Simulation summary

r²SCAN gives RbCu2VSe2S2 [Ama2, orthorhombic] a magnetic moment per formula unit of 0.00 μB.

r²SCAN gives Nb4NiSn2Si [I4/mcm, tetragonal] (remark: the magnetic order is undecided) a net moment of 0.28 μB/formula unit.

GGA-PBEsol predicts that Ti6ReN4 [I4/mmm, tetragonal] has a magnetic moment of 0.00 μB per formula unit.

PBEsol+U gives GdCuMnGe2 [I-4m2] (remark: another spin order may be lower) a total magnetization per formula unit of 10.26 μ_B.

r2SCAN+rVV10 gives CoTa2S5 [Cmcm, orthorhombic] a total spin moment of 0.00 μB/formula unit.

GGA-PBEsol predicts that EuNi4Sb2 [P4_2/mnm, tetragonal] (remark: another spin order may be lower) has a magnetic moment of 6.81 μB/formula unit.

GGA-PBE gives InMnF4 [P-43m, cubic] (remark: not the ground state) a total spin moment of 4.16 μB per formula unit.

r2SCAN+rVV10 gives Al5As3SeS2 [Pmc2_1, orthorhombic] a magnetic moment of 0.00 μB per formula unit.

r²SCAN gives Ni6PtSb [Fm-3m] a net magnetic moment of 3.69 μB per formula unit.

r²SCAN gives La2Ni3PdSb4 [P4/nmm, tetragonal] a net moment per formula unit of 0.00 μB.

r2SCAN+U predicts that Ba2Mn2O5 [Pbam] has a net magnetic moment of 0.00 μB per formula unit.

r2SCAN+rVV10 predicts that KHgScSe3 [Cmcm, orthorhombic] has a total spin moment of 0.00 μB per formula unit.

r²SCAN predicts that CuSn2Sb3 [Cc, monoclinic] has a magnetic moment of 0.00 μB per formula unit.

r²SCAN predicts that VRu2Rh8Ir [I4/mmm, tetragonal] has a total magnetic moment of 0.00 μB/formula unit.

GGA-PBEsol predicts that LiSmS2 [Fd-3m, cubic] (remark: another spin order may be lower) has a total magnetic moment of 5.0 μB per formula unit.

r²SCAN predicts that CsAuO [I4/mmm, tetragonal] has a total spin moment of 0.00 μB per formula unit.